{"formula": "Co7Ni2", "sg": "P-31m", "xc": "DFT (r2SCAN)", "cell volume (Z = 1) [Å³]": 95.94}
{"formula": "ZrSn2O6", "sg": "P-31m", "xc": "DFT (r2SCAN)", "cell volume (Z = 1) [Å³]": 110.0}
{"formula": "ScZrGa2", "sg": "Pmmm", "xc": "MACE-MPA-0 (machine-learned potential)", "cell volume [Å³]": 75.29, "number of atoms in the cell": 4}
{"formula": "MoRh2Al", "sg": "P4/mmm", "xc": "DFT (r2SCAN)", "cell volume (Z = 1) [Å³]": 55.38}